Task: estimate the PET-OMat-S (machine-learned potential) result for MgPb2ZnSe4 (#82).
Answer: volume of the conventional unit cell 514.4 Å³, number of formula units Z 2 and volume per atom 32.15 Å³

Task: estimate the PET-MAD-S 1.6 (machine-learned potential) result for ilmenite-type ZnGeO3 (#148).
Answer: volume of the conventional unit cell (hexagonal axes, Z = 6) 295.8 Å³

Task: estimate the r²SCAN+D4 result for Bi2CdO4 (#12).
Answer: volume of the conventional unit cell 230.3 Å³ and number of formula units Z 2

Q: What does r2SCAN meta-GGA give for NaAlSeS (#24)?
A: The volume of the conventional unit cell (Z = 4) is 387.5 Å³.

Q: What does HSE06 hybrid DFT give for Ba12Sr4Ca7Mo8O45(BO3) (P1)?
A: The volume of the conventional unit cell is 1162 Å³ and the number of formula units Z is 1.

Q: What does DFT (PBE) give for Co4ZnPb (#187)?
A: The volume of the conventional unit cell is 82.56 Å³ and the number of atoms in the cell is 6.

Q: What does r2SCAN meta-GGA give for Lu2Co5B4 (#69)?
A: The volume of the conventional unit cell is 475.2 Å³ and the number of atoms in the cell is 44.

Task: estimate the DFT (PBEsol) result for LaYCdZn (#99).
Answer: volume of the conventional unit cell (Z = 1) 100.1 Å³

Task: estimate the r2SCAN meta-GGA result for Ca2AgBi (#225).
Answer: volume of the conventional unit cell 445.1 Å³, number of atoms in the cell 16 and volume per atom 27.82 Å³

Task: estimate the PBE+D3(BJ) result for HfSSe (#160).
Answer: volume of the conventional unit cell (hexagonal axes, Z = 3) 203.8 Å³ and volume per atom 22.64 Å³

Task: estimate the DFT (PBEsol) result for YTl2BiSeS3 (Pm).
Answer: volume of the conventional unit cell 210.9 Å³ and number of formula units Z 1

Task: estimate the r2SCAN meta-GGA result for Li3Ti4F18 (R-3).
Answer: volume of the conventional unit cell (hexagonal axes) 1240 Å³, number of atoms in the cell 75 and volume per atom 16.53 Å³